First-principles data

1. D022-Ga3Ti: PBEsol unit cell volume 123.1 Å³, number of atoms in the cell 8
2. WVCN (P3m1): MACE-MPA-0 (machine-learned potential) cell volume V 76.25 Å³, number of atoms in the cell 8, volume per atom 9.532 Å³
3. half-Heusler NiYbSb: r2SCAN+rVV10 volume of the conventional unit cell (Z = 4) 248.2 Å³
4. NiAs-type CoSb (P63/mmc): SevenNet-0 (machine-learned potential) cell volume 67.76 Å³, number of atoms in the cell 4
5. AlRe3WTa7Ti4 (Fm-3m): PBEsol volume of the conventional unit cell (128 atoms) 2079 Å³
6. Cu3AgCo (Imm2): PBE unit cell volume 129.5 Å³, number of formula units Z 2, volume per atom 12.95 Å³
7. TiP2O7 (P63/m): r²SCAN unit cell volume (20 atoms) 274.0 Å³
8. ZnHf2N (P63/mmc): MACE-MPA-0 (machine-learned potential) volume of the conventional unit cell 124.6 Å³, number of formula units Z 2
9. ferroelectric LiNbO3 (R3c): PBEsol unit cell volume (hexagonal axes) 317.3 Å³, number of formula units Z 6, volume per atom 10.58 Å³
10. MoHfSi4 (P4/mmm): r²SCAN volume of the unit cell 87.51 Å³, number of formula units Z 1
11. Al4NiAgRu2 (P4mm): HSE06 volume of the conventional unit cell 109.1 Å³, number of atoms in the cell 8
12. Sc2MnSe4 (Cmmm): r2SCAN+rVV10 unit-cell volume (Z = 2) 311.5 Å³
13. In3AgP2Te2 (P-4m2): N12 conventional cell volume 231.0 Å³, number of atoms in the cell 8
14. low-temperature Al11Mn4: r²SCAN unit cell volume (15 atoms) 213.0 Å³
15. Ga3Sc2YN6 (P-3m1): PET-OMat-S (machine-learned potential) volume of the unit cell 134.3 Å³, number of atoms in the cell 12
16. diamond cubic Sn: PBEsol volume of the conventional unit cell 280.5 Å³, number of atoms in the cell 8
17. α-BiB3O6: SCAN cell volume 223.2 Å³, number of formula units Z 2, volume per atom 11.16 Å³
18. NiPt5Fe4 (P4/mmm): PET-OMat-S (machine-learned potential) volume of the unit cell (Z = 1) 138.5 Å³
19. LiSb2 (Pa-3): revTPSS cell volume 278.9 Å³, number of atoms in the cell 12
20. TaWSe3Te (P3m1): optB86b-vdW unit cell volume (6 atoms) 135.1 Å³
21. Ru2TiSi (Fm-3m): HSE06+D3 conventional cell volume 201.6 Å³, number of atoms in the cell 16, volume per atom 12.60 Å³
22. IrTi3Si4 (Pm): PBE volume of the conventional unit cell (8 atoms) 116.1 Å³, volume per atom 14.52 Å³
23. Y2Ni4GaGe3 (P-4m2): HSE06 unit cell volume (10 atoms) 157.7 Å³, volume per atom 15.77 Å³
24. InCuBiSe4 (R3m): r2SCAN+rVV10 unit cell volume (hexagonal axes, Z = 6) 1043 Å³